Computed values

CaCo₂In₅ (Immm) by r2SCAN meta-GGA → ρ 6.96 g cm⁻³
Sc₄TiTaC₅(331̄) surface (C2) by r2SCAN meta-GGA → surface formation energy 1.52 J/m2
FeOCl-type TiNI, antisite nitrogen on the iodine sublattice, μ_i fixed by the host's decomposition phases by r2SCAN+rVV10 with HSE06 band edges (remark: further charges may be stable) → defect formation energy at mid-gap 2.44 eV
NbGaSb (P4/nmm) by r2SCAN meta-GGA → Sb 5s orbital occupancy per atom 1.5, occupied Sb 5s band center relative to the Fermi level -9.47 eV, Sb 5p orbital occupancy per atom 3.3, occupied Sb 5p band center relative to the Fermi level -3.10 eV
CuTaS₃(001) surface (Pnma), terminated by 2 S, with Ta beneath by r2SCAN meta-GGA → theoretical surface gap 0.62 eV
ScAlPAs (R3m), under biaxial strain of +0.5% in the (112̄0) plane by DFT (PBEsol) → theoretical bandgap 0.82 eV
AgZnGaS₃ (Cm) by r2SCAN+rVV10 → maximum acousto-optical figure of merit n⁶p²/(ρv³) for longitudinal sound waves 5.76 10⁻¹⁵ s³/kg, max. Brillouin FOM (n⁷p²/ρv) 257 10⁻⁹ m² s/kg, mean refractive index change per unit pressure 0.83 10⁻³ per GPa, maximum stress-optic constant C 32.2 per TPa
Ti₂GaGe₃ (Amm2) by DFT (PBEsol) → wavenumber of the lowest-lying optical phonon at the Brillouin zone centre (negative if imaginary) 104.5 1/cm
ZrSn₂ (Fddd) by r2SCAN meta-GGA → phonon cutoff energy 27 meV
AmP2O7 (Pca21) by r2SCAN meta-GGA → Am 6d orbital occupancy per atom 1.3, band center ε_6d − E_VBM of occupied Am states -4.07 eV, Am 5f orbital occupancy per atom 5.8, band center ε_5f − E_VBM of occupied Am states -1.14 eV, P 3p orbital occupancy per atom 1.1, band center ε_3p − E_VBM of occupied P states -5.52 eV
TlTcF₆ (R3̄m) by r2SCAN shifted to the HSE06 gap → ordinary refractive index at 589 nm 1.87, refractive index along the c axis at 589 nm 1.73
MgCdTeSe (R3m) by HSE06 hybrid DFT → theoretical smallest direct band-gap energy E_g,dir 1.83 eV